r2SCAN gives cubic iron thioaluminate (No. 227) a B of 91.9 GPa.

r2SCAN+rVV10 gives rhombohedral ordered Ba₀.₈Sr₀.₂Te (No. 166) (300 K) a median free path ℓ of the phonons that carry heat of 30 nm, a thermal-conductivity-weighted median phonon group velocity of 1.6 km s⁻¹ and a median τ of heat-carrying phonons of 15 ps.

r2SCAN predicts that cubic CaIr₄Lu (No. 216) has a root mean square Fermi velocity of 3.25 10⁵ m/s, a plasma energy along the a direction of 3.63 eV, a plasma energy along the b direction of 3.63 eV and a Drude plasma frequency for E ∥ c of 3.63 eV.

r2SCAN+rVV10 predicts that hexagonal WSe₂ (0001) deposited on rhombohedral NaYS₂ (101̄4) has an ideal work of separation of 0.317 J m⁻², a closest atomic contact across the interface of 3.50 angstrom and an interface dipole of 0.0708 eV.

PET-MAD-S 1.6 (machine-learned potential) predicts that monoclinic ordered SrSe₀.₄S₀.₄Te₀.₂ (No. 8) has a G_VRH of 29.30 GPa, a Hill Young's modulus E_H of 72.18 GPa, a largest normal-mode wavenumber at the simulation cell's Brillouin-zone center of 217.1 cm^-1, an enthalpy of mixing ΔH_mix from the I4/m end members Sr₅Se₄Te and Sr₅S₄Te of 4.782 meV/atom, a Hill-averaged Poisson ratio of 0.232 and an isotropic aggregate V_P of 4.444 km s⁻¹.

r2SCAN predicts that the (103) face of MoSi2-type PdZr₂ (terminated by PdZr2 over PdZr2) has a shift of the outer Zr atoms toward the vacuum, relative to the slab midplane of 0.04 angstrom and a shift of the outer Pd atoms toward the vacuum, relative to the slab midplane of -0.30 angstrom.

r2SCAN+U and HSE06 gives tetragonal CaMo₂O₈Sc (No. 82) an ε(0) of 19.5.

r2SCAN+rVV10 gives monoclinic BiSe₆Tb₂Tl₃ (No. 12) an effective mass of electrons in the [101̄] direction of 0.15 m_0 and a m_e* perpendicular to that axis of 0.42 m_0.

r2SCAN+U and HSE06 predicts that Ba2NiTeO6 (R-3m) has a position of the strongest infrared absorption band of 611 cm^-1, an integrated intensity of the strongest infrared absorption band of 908 km/mol, a total infrared absorption intensity of 6361 km/mol and a frequency of the highest polar LO mode of 752 cm^-1.

When NaN3 (R-3m) is measured, the density is 1.846 g/cm³ (F5_1, trigonal). r2SCAN gives rhombohedral sodium azide (No. 166) an energy above hull (E_hull) of 0.0 meV/atom, an E_coh of 3.99 eV/atom and a crystal density of 1.88 g/cm^3.

r2SCAN+rVV10 predicts that tetragonal AgBr₂Cs (No. 129) has an energy above hull (E_hull) of 0.0 meV/atom, an E_coh of 2.98 eV/atom and a crystal density of 4.80 g/cm^3.

r2SCAN gives orthorhombic Ag₄Au₄Pd₃ (No. 71) a g(E_F) of 0.28 per eV per atom.

r2SCAN gives Ni18SiSb17 (Cm) a computed E_g of 0.00 eV.

r2SCAN+rVV10 predicts that monoclinic C₄H₁₀CaN₂O₁₀ (No. 15) has a computed E_g of 3.95 eV.

r2SCAN predicts that Ca6PS4 (Cmcm) has a heat of formation of -2.04 eV/atom.

WC gives ScTiS (P4/nmm) an electronic DOS in a window of about ±0.2 eV centered on the Fermi energy of 0.845 states/eV per atom, a spin polarization near E_F of -37.93 % and a highest spin moment of any atom of 0.474 μB.